DFT results

Ge₇Se₁₂F₄ [No. 82] was studied in HSE06+D3, where its cell volume V equals 1107 Å³ and its number of atoms in the cell equals 46.

Within DFT (r2SCAN), V₂NH [No. 141] is found to have a unit-cell volume (16 atoms) of 128.5 Å³ and a volume per atom of 8.030 Å³.

Within DFT (PBEsol), Co₄Rh₂Ni₅ [No. 1] is found to have a volume of the unit cell of 122.2 Å³ and a number of formula units Z of 1.

Within r2SCAN+rVV10, KRaGaTe₅ [No. 140] is found to have a unit cell volume (Z = 4) of 1125 Å³.

Within hybrid DFT (HSE06), Sn2PbS2I2 [C2/m] is found to have a conventional cell volume of 507.9 Å³ and a number of formula units Z of 2.

Ca7Ag16SnTe16 [P-3m1] was studied in HSEsol, where its cell volume (40 atoms) equals 1064 Å³.

SiGeS2Se2 [P1] was studied in PET-OMAD-S+D3(BJ) (machine-learned potential), where its volume of the unit cell (12 atoms) equals 268.5 Å³.

BiInO₃ [No. 161] was studied in r2SCANh, where its cell volume (hexagonal axes) equals 433.2 Å³ and its number of formula units Z equals 6.

Within PET-OMAD-S (machine-learned potential), CsCuCdSeS [No. 12] is found to have a volume of the unit cell of 546.3 Å³, a number of atoms in the cell of 20 and a volume per atom of 27.31 Å³.

Within WC, SrSi₂ [No. 164] is found to have a unit cell volume of 69.28 Å³ and a number of atoms in the cell of 3.

Nb₂AlMo [No. 225] was studied in hybrid DFT (HSE06), where its volume of the unit cell equals 264.9 Å³ and its number of formula units Z equals 4.

Within PET-OMat-S (machine-learned potential), LaRuGe [No. 129] is found to have a cell volume V (6 atoms) of 134.5 Å³.

SrZnInGe₂ [No. 44] was studied in optB88-vdW, where its unit cell volume equals 245.1 Å³ and its number of formula units Z equals 2.

Cs₃Nb₂Cl₁₅ [No. 2] was studied in r2SCAN+rVV10, where its unit cell volume equals 607.2 Å³ and its number of formula units Z equals 1.

Within PW91, HfMoCN [No. 174] is found to have a volume of the conventional unit cell (Z = 3) of 145.0 Å³.

Within DFT (PBEsol), BaO2 [Cmmm] is found to have a unit-cell volume (Z = 2) of 98.64 Å³ and a volume per atom of 16.44 Å³.

Within r2SCAN+rVV10, SrBiS2Br [Pnma] is found to have a cell volume V of 555.4 Å³, a number of formula units Z of 4 and a volume per atom of 27.77 Å³.

Within PET-OMat-S (machine-learned potential), TiPdSi2 [Pmc21] is found to have a cell volume of 119.6 Å³ and a number of formula units Z of 2.

Within DFT (r2SCAN), WNi7 [P-6m2] is found to have a volume of the unit cell (8 atoms) of 88.51 Å³.

Within DFT (r2SCAN), Li₆Hg [No. 148] is found to have a conventional cell volume (hexagonal axes) of 385.6 Å³, a number of atoms in the cell of 21 and a volume per atom of 18.36 Å³.

Within vdW-DF-C09, C₄H₁₂AuN₂O₆ [No. 15] is found to have a volume of the unit cell of 815.0 Å³, a number of atoms in the cell of 100 and a volume per atom of 8.150 Å³.

SrTiO3 [P4/mbm] was studied in DFT (PBE), where its unit-cell volume equals 122.4 Å³, its number of atoms in the cell equals 10 and its volume per atom equals 12.24 Å³.

AlPO4 [P21] was studied in DFT (r2SCAN), where its unit cell volume (12 atoms) equals 184.5 Å³.

RbCoF₃ [No. 221] was studied in PBE0, where its unit cell volume equals 71.05 Å³ and its number of formula units Z equals 1.

Within DFT (r2SCAN), Ta₃V₂Ga₃ [No. 193] is found to have a unit cell volume of 248.6 Å³, a number of formula units Z of 2 and a volume per atom of 15.54 Å³.

Within DFT (r2SCAN), Au₂CuZrTe₄ [No. 42] is found to have a volume of the conventional unit cell of 973.9 Å³, a number of atoms in the cell of 32 and a volume per atom of 30.43 Å³.

Within PET-OMat-S (machine-learned potential), Ti₄Mo₅Al [No. 123] is found to have a cell volume V of 158.1 Å³, a number of atoms in the cell of 10 and a volume per atom of 15.81 Å³.

Within DFT (r2SCAN), Th₃PbC₂ [No. 194] is found to have a cell volume (12 atoms) of 284.6 Å³.

Within DFT (LDA), cubic CaSiO₃ perovskite is found to have a cell volume (5 atoms) of 44.30 Å³.

Within PBE0, Al₄P₂I₃Br₃ [No. 82] is found to have a cell volume of 2970 Å³ and a number of formula units Z of 8.

Within DFT (PBE), TaNb₃Bi₄ [No. 25] is found to have a conventional cell volume of 186.2 Å³, a number of formula units Z of 1 and a volume per atom of 23.27 Å³.

Within SCAN+rVV10, zinc-blende GaN [F-43m] is found to have a volume of the conventional unit cell (8 atoms) of 90.58 Å³ and a volume per atom of 11.32 Å³.